Computed values

Q: What does DFT-PBEsol give for HgO2Sc [R-3m, rhombohedral]?
A: The density is 7.94 g/cm³, the energy above competing phases is 164 meV/atom and the states at Fermi level is 0.41 per eV per atom.

Q: What does DFT-r2SCAN give for Co3RuAl4 [P4/mmm]?
A: The unscreened plasma energy of free electrons is 4.07 eV, the sunlight absorbed by an opaque piece is 45 %, the daylight through a 10 nm film is 31 % and the mean interband ε2 from 800 to 2500 nm is 28.